Computed values

formula; space group; case; method; remark; result
NaCdNpBr6; P-31c; -; r²SCAN+U; -; atomic volume 33.0 Å^3/atom
Mn3Co3Si2; R3m; -; r²SCAN; -; "C11 343 GPa; C12 96.2 GPa; C13 62.2 GPa; C33 370 GPa; C44 95.9 GPa; C14 -33.4 GPa"
BeZnTe2; Pmn2_1; -1.2% uniaxial strain along [001]; AM05; -; calculated E_g^dir 1.831 eV
Ag2Au2Al; Cmc2_1; -; r²SCAN; -; "average Ag Bader charge 0.02 e; average Au Bader charge -0.89 e; average Al Bader charge 1.73 e"
LaCoSi; P4/nmm; -; r²SCAN+rVV10; -; "mean La Bader volume 25.3 Å3; mean Co Bader volume 13.6 Å3; mean Si Bader volume 20.2 Å3"
Mg2Al3Sn; R-3m; -; r²SCAN; -; "width of the hyperbolic frequency range 0.00 eV; mean ε2 over 800–2500 nm (interband only, no Drude term) 66"
CoRuBO5; P4/nmm; -; r²SCAN+U; -; atomic volume 11.8 Å^3/atom
YInO3; Pnma; -; r²SCAN shifted to the HSE06 gap; -; "threshold energy for direct absorption of 1 per micrometer 4.74 eV; calculated absorption threshold measured from the band-gap energy 0.46 eV; threshold energy for direct absorption of 10 per micrometer 5.41 eV; direct contribution to the absorption coefficient at 589 nm 0.00 per μm; ideal solar cell efficiency for a 0.5 μm thick absorber with direct absorption only 0.0 %"
CaLa3; R-3m; -; r²SCAN; -; ρλ figure of merit along the worst transport axis 24.1 ×10⁻¹⁶ Ω m²
ordered Ba0.5Sr0.5Si2; Pnma; -; HSEsol; -; "calculated minimum direct band gap 1.23 eV; calculated energy gap including spin-orbit interaction 1.11 eV; D_calc 3.55 g/cm³; E_hull (compound itself excluded from the hull) 17 meV atom⁻¹"
Zr2Nb3Ru; P6_3/mmc; -; r²SCAN; metallic, and in good metals electrons carry most of the heat; "ratio of bulk to shear moduli (K/G) 2.88; longitudinal sound velocity 5.45 km/s; v_t 2.65 km/s; average speed of sound 2.98 km/s; Debye characteristic temperature 331 K; lower limit of lattice thermal conductivity 0.83 W/m-K"
Sr6SnO8; Fm-3m; N_O defect, site 24e at 0.21 0 0, in the growth that favours it most; r²SCAN with HSE06 band edges; further charges may be stable; "formation energy at the VBM for charge state +2 0.45 eV; formation energy at the VBM for charge state +1 1.60 eV; formation energy at the VBM for charge state 0 2.98 eV; formation energy at the VBM for charge state -1 5.61 eV"